DFT results

Compound; Space group; System; Functional; 1/τ_POP (electrons, pure crystal, 900 K) [per ps]; S (AMSET, n_e = 10¹⁹ cm⁻³, T = 900 K) [μV K⁻¹]
As2Te2Se; R-3m; temperature: 900, bands: hse06, carriers: electrons, doping: 19; AMSET without the carriers' screening of phonons (r²SCAN's bands fitted to HSE06's, with spin-orbit coupling); 85.8; -338